r2SCAN gives CoSn6Y2 (Cmmm, orthorhombic) a volume of the conventional unit cell (Z = 2) of 434.5 Å³.